DFT results

Formula & Space group & Case & Theory & Result \\
\hline
SnGeSi6 & Pm & +0.75% shear strain between [100] and [001] & r²SCAN & lowest optical phonon at the zone centre (negative if imaginary) 54.36 cm⁻¹ \\
C$_{26}$H$_{28}$Cl$_{2}$N$_{4}$O$_{2}$RuS$_{2}$ & C2, no. 5 & - & r2SCAN+rVV10 & hole mass (at 11° from a) 7.0 m_e; hole mass (along b) 14 m_e; hole mass (at 11° from the normal to the ab plane) 41 m_e \\
PbGe$_{15}$O$_{32}$ & Cmmm, no. 65 & - & HSE06 & calculated band gap with spin-orbit coupling 3.29 eV \\
KNaTaWO$_{6}$ & R3m, no. 160 & - & PBEsol & resistivity at 300 K 17.8 μΩ cm \\